Task: estimate the DFT-r2SCAN result for Eu(ClO4)3 (P63/m).
Answer: energy above hull 124 meV/atom, cohesive energy 2.98 eV/atom and density 3.44 g/cm³

Task: estimate the r²SCAN+rVV10 result for Br<sub>12</sub>Pb<sub>7</sub>Po (R-3).
Answer: energy above hull 70 meV/atom, cohesive energy 3.01 eV/atom, density 5.64 g/cm³ and formation energy with spin-orbit coupling -0.813 eV/atom

Q: What does DFT-r2SCAN give for CrCu<sub>3</sub>O<sub>16</sub>P<sub>4</sub> (Pm)?
A: The energy above hull is 92 meV/atom, the cohesive energy is 4.86 eV/atom and the density is 3.62 g/cm³.

Task: estimate the r²SCAN+rVV10 result for CoC4N2H4Cl2 (Cmmm).
Answer: energy above hull 182 meV/atom, cohesive energy 4.69 eV/atom and density 2.38 g/cm³

Task: estimate the DFT-r2SCAN result for BaCu<sub>4</sub>O<sub>17</sub>P<sub>4</sub>Ti (P4/nmm).
Answer: energy above hull 0.0 meV/atom, cohesive energy 5.31 eV/atom and density 4.18 g/cm³

Q: What does r²SCAN+rVV10 give for I<sub>6</sub>PaSn (C2/m)?
A: The energy above hull is 11 meV/atom, the cohesive energy is 3.27 eV/atom, the density is 5.25 g/cm³ and the formation energy with spin-orbit coupling is -0.870 eV/atom.

Q: What does r²SCAN+rVV10 give for CsTe<sub>3</sub>YZn (Cmcm)?
A: The energy above hull is 0.0 meV/atom, the cohesive energy is 3.70 eV/atom, the density is 5.21 g/cm³ and the formation energy with spin-orbit coupling is -1.306 eV/atom.
When it is measured, the density is 5.229 g/cm³ (orthorhombic, 153 K, calculated from X-ray cell).

Task: estimate the DFT-r2SCAN result for Ce<sub>8</sub>S<sub>17</sub>V (C2/m).
Answer: energy above hull 20 meV/atom, cohesive energy 5.34 eV/atom and density 4.84 g/cm³

Q: What does DFT-r2SCAN give for AlGa<sub>3</sub>P<sub>4</sub> (I-42m)?
A: The energy above hull is 3 meV/atom, the cohesive energy is 3.78 eV/atom and the density is 3.67 g/cm³.

Task: estimate the r²SCAN+U result for Cr2 Cu1 H1 O4 (P-6m2).
Answer: energy above hull 8 meV/atom and density 4.97 g/cm³

Q: What does DFT-r2SCAN give for Be<sub>2</sub>H<sub>8</sub>K<sub>3</sub>Li (P-3m1)?
A: The energy above hull is 12 meV/atom, the cohesive energy is 2.53 eV/atom and the density is 1.41 g/cm³.

Task: estimate the DFT-r2SCAN result for Na3LiZnRuO6 (C2).
Answer: energy above hull 21 meV/atom, cohesive energy 4.04 eV/atom and density 4.46 g/cm³